Crystal & Symmetry & Functional & Result \\
\hline
Ga₆IrSr & P4/mmm, no. 123 & r2SCAN & plasma energy ħω_p 5.2 eV; rms Fermi velocity 0.80 ×10⁶ m/s; logarithmic average phonon frequency ω_log 12 meV; α²F(ω)/ω-weighted RMS phonon energy 15 meV; electron-phonon coupling constant λ times mean square phonon energy 120 meV²; λ-weighted median phonon energy 13 meV \\
GeScSe & P4/nmm, no. 129 & r2SCAN & plasma energy ħω_p 5.4 eV; rms Fermi velocity 0.83 ×10⁶ m/s; logarithmic average phonon frequency ω_log 16 meV; α²F(ω)/ω-weighted RMS phonon energy 18 meV; electron-phonon coupling constant λ times mean square phonon energy 180 meV²; λ-weighted median phonon energy 16 meV \\
CrB-type BNb & - & r2SCAN & plasma energy ħω_p 4.9 eV; rms Fermi velocity 0.68 ×10⁶ m/s; spin-summed density of states at the Fermi energy 0.23 per eV per atom; total e–ph coupling constant 0.25; transport EPC parameter 0.25; energy below which phonons contribute 50% of the transport coupling constant λ_tr 30 meV \\
Y4ZnTe3 & Cmmm & r2SCAN & plasma energy ħω_p 2.4 eV; rms Fermi velocity 0.45 ×10⁶ m/s; logarithmic average phonon frequency ω_log 13 meV; α²F(ω)/ω-weighted RMS phonon energy 15 meV; electron-phonon coupling constant λ times mean square phonon energy 42 meV²; λ-weighted median phonon energy 14 meV \\
AlTi₃ & P6₃/mmc, no. 194 & r2SCAN & Drude plasma frequency in the a direction 1.7 eV; ω_p (E ∥ c) 3.1 eV \\
B19 WIr & Pmma & r2SCAN & Drude plasma frequency in the a direction 6.8 eV; plasma energy ħω_p in the b direction 7.0 eV; ω_p (E ∥ c) 6.3 eV \\
PdPt₂Zn₃ & P4/mmm, no. 123 & r2SCAN & plasma energy ħω_p 7.3 eV; rms Fermi velocity 1.18 ×10⁶ m/s; logarithmic average phonon frequency ω_log 12 meV; α²F(ω)/ω-weighted RMS phonon energy 15 meV; electron-phonon coupling constant λ times mean square phonon energy 37 meV²; λ-weighted median phonon energy 12 meV \\
N₅Zr₄ & C2/m, no. 12 & r2SCAN & plasma energy ħω_p 2.8 eV; rms Fermi velocity 0.41 ×10⁶ m/s; spin-summed density of states at the Fermi energy 0.23 per eV per atom; total e–ph coupling constant 0.67; transport EPC parameter 0.70; energy below which phonons contribute 50% of the transport coupling constant λ_tr 36 meV \\
AsHgPd₅ & P4/mmm, no. 123 & PBEsol + spin-orbit coupling & plasma energy ħω_p 5.0 eV; rms Fermi velocity 0.64 ×10⁶ m/s; logarithmic average phonon frequency ω_log 13 meV; α²F(ω)/ω-weighted RMS phonon energy 16 meV; electron-phonon coupling constant λ times mean square phonon energy 45 meV²; λ-weighted median phonon energy 13 meV \\
BaGa4 & I4/mmm & r2SCAN & plasma energy ħω_p 4.8 eV; rms Fermi velocity 0.86 ×10⁶ m/s; spin-summed density of states at the Fermi energy 0.27 per eV per atom; total e–ph coupling constant 0.42; transport EPC parameter 0.43; energy below which phonons contribute 50% of the transport coupling constant λ_tr 12 meV \\
orthorhombic B₂Mo₂Ni & - & r2SCAN & plasma energy ħω_p 3.4 eV; rms Fermi velocity 0.37 ×10⁶ m/s; spin-summed density of states at the Fermi energy 0.32 per eV per atom; total e–ph coupling constant 0.25; transport EPC parameter 0.26; energy below which phonons contribute 50% of the transport coupling constant λ_tr 27 meV \\
As₂LaNi₂ & P4/nmm, no. 129 & r2SCAN & plasma energy ħω_p 3.7 eV; rms Fermi velocity 0.48 ×10⁶ m/s; spin-summed density of states at the Fermi energy 0.38 per eV per atom; total e–ph coupling constant 1.05; transport EPC parameter 0.91; energy below which phonons contribute 50% of the transport coupling constant λ_tr 5.8 meV \\
P₃Pd₇ScSr₂ & I4̄m2, no. 119 & r2SCAN & plasma energy ħω_p 3.1 eV; rms Fermi velocity 0.43 ×10⁶ m/s; spin-summed density of states at the Fermi energy 0.35 per eV per atom; total e–ph coupling constant 0.30; transport EPC parameter 0.33; energy below which phonons contribute 50% of the transport coupling constant λ_tr 14 meV \\
InSe₆Ti₃ & R3̄, no. 148 & r2SCAN & Drude plasma frequency in the a direction 2.6 eV; ω_p (E ∥ c) 0.66 eV \\
C15 Fe₂Y & Fd3̄m, no. 227 & PBEsol & majority-spin plasma energy 2.8 eV; N(E_F) for majority spin 0.52 per eV per atom; λ (majority spin) 0.33; transport EPC parameter in the majority spin channel 0.35; ħω_p (minority spin) 2.6 eV; minority-spin DOS at E_F 0.37 per eV per atom \\
SrCr2As2 & I4/mmm & PBEsol & plasma energy of the carriers of each spin 2.1 eV; N(E_F) per spin 0.28 per eV per atom; EPC constant λ (each spin) 0.34; electron–phonon transport coupling constant λ_tr for carriers of either spin 0.35 \\